DFT results

Sn$_{2}$Te$_{3}$ (space group P4/nmm, #129), (111)-oriented surface by r2SCAN+rVV10 (remark: perhaps lowered by a distortion) → surface energy 0.35 J/m²
baryte (BaSO$_{4}$), absolute temperature 300 K by r²SCAN → isochoric heat capacity 1.93 MJ/(m³ K)
Fe3Pt on GaN(0001) by r²SCAN → interface energy 1.60 J/m²
Zr$_{2}$MnGa$_{8}$ (space group P4/mmm, #123) by r²SCAN → resistivity times mean free path along worst axis 21.9 ×10⁻¹⁶ Ω m²
SrAl$_{4}$O$_{7}$ (space group C2/c, #15), aluminum vacancy defect (Vac$_{Al}$), 8f site at (0.12, 0.44, 0.77), most favorable growth conditions for the defect by r2SCAN with HSE06 band edges → formation energy with Fermi level at valence band top (charge +2) 5.05 eV, formation energy with Fermi level at valence band top (charge +1) 5.31 eV, formation energy with Fermi level at valence band top (charge 0) 5.99 eV, formation energy with Fermi level at valence band top (charge -1) 7.37 eV, formation energy with Fermi level at valence band top (charge -2) 9.00 eV, formation energy with Fermi level at valence band top (charge -3) 12.31 eV
La3IrO (space group Pnma) by r²SCAN → volume 24.1 Å³ per atom
Ba2GeTe2Se2 (space group P21/m) by r2SCAN+rVV10 → density 5.34 g/cm³, energy above competing phases -10 meV/atom, cohesive energy 4.16 eV/atom
Na$_{8}$Cu$_{5}$O$_{10}$ (space group Cm, #8) by r²SCAN → mean on site force constant (Na) 62 N/m, mean on site force constant (Cu) 315 N/m, mean on site force constant (O) 173 N/m
RbNaS (space group P4/nmm) by r2SCAN+rVV10 → calculated band gap 2.97 eV
Zr$_{4}$Ru$_{5}$In (space group P4/mmm, #123) by r²SCAN → electrons per atom (filled shells, Zr 4d) 2.9, band centre from the Fermi level (filled shells, Zr 4d) -2.73 eV, electrons per atom (filled shells, Ru 4d) 7.4, band centre from the Fermi level (filled shells, Ru 4d) -2.40 eV, electrons per atom (filled shells, In 5s) 1.0, band centre from the Fermi level (filled shells, In 5s) -6.47 eV
tetragonal HgCdTe$_{2}$ (001) [zincblende (100)]/orthorhombic Na$_{2}$PtO$_{2}$ (010) by r2SCAN+rVV10 → work of separation 0.516 J/m², shortest distance across 2.49 Å, interface dipole 0.670 eV
Ba2AlNbO6 (space group Fm-3m), Al vacancy by HSE (remark: further charges may be stable) → transition level below conduction band (+2/+1) 3.60 eV, transition level above valence band (+1/-3) 0.97 eV, transition level below conduction band (+1/-3) 3.51 eV
MgHfCoPt (space group F$\bar{4}$3m, #216) by r2SCAN with spin–orbit coupling → magnetic anisotropy constant -4.04 MJ/m³, magnetic anisotropy energy -1.6 meV per magnetic atom
ordered NaLaS$_{0.5}$Se$_{1.5}$ (space group P3m1, #156) by OFR2 → volume 27.4 Å³ per atom
BaBAsO5 (space group P3121), (10-10) surface by r2SCAN+rVV10 → surface semilocal electron affinity 2.72 eV, surface semilocal ionisation energy 7.27 eV
BaCo$_{2}$(AsO$_{4}$)$_{2}$ (space group R$\bar{3}$, #148) by r2SCAN+U → electrons per atom (filled shells, As 4p) 1.2, band centre from the valence band top (filled shells, As 4p) -5.57 eV, electrons per atom (filled shells, O 2p) 5.1, band centre from the valence band top (filled shells, O 2p) -3.39 eV
NiP$_{3}$O$_{9}$ (space group Pbcm, #57) by r2SCAN+U → field gradient Vzz (Ni) -8.10 ×10²¹ V/m², field gradient's asymmetry (Ni) 0.59, quadrupole coupling size (Ni) 31.7 MHz, highest NQR line (Ni) 16.7 MHz
ordered PdGe$_{0.5}$Si$_{0.5}$ (space group P2$_{1}$, #4), (100)-oriented surface, 4.9 Å slab by GGA-PBEsol → density of states within about 0.2 eV of the Fermi level 0.320 states/eV per atom
Cs3KNp2Se6 (space group C2/m) by r2SCAN+rVV10 → energy above hull 3 meV/atom, cohesive energy 4.04 eV/atom, density 5.55 g/cm³, formation energy with spin-orbit coupling -1.595 eV/atom
ZnAl$_{3}$O$_{5}$ (space group R$\bar{3}$m, #166) by r²SCAN → net magnetic moment 0.00 μB per atom
Ta$_{2}$Nb$_{2}$SiC$_{2}$ (space group R3m, #160), +2.4% (0001) biaxial strain by r²SCAN → volume 14.3 Å³ per atom
Ba2IrNiZn6 (space group R-3m) by r2SCAN+rVV10 → formation energy -0.30 eV per atom
Mg$_{2}$Rh$_{5}$AlB$_{2}$ (space group P4/mbm, #127) by r²SCAN → shear modulus 103 GPa, Young's modulus 263 GPa, Poisson ratio 0.28, density 8.04 g/cm³, hydrostatic bulk modulus 197 GPa, universal anisotropy index 0.13
NaCd2PuO6 (space group R3) by HSE → calculated least direct gap 3.00 eV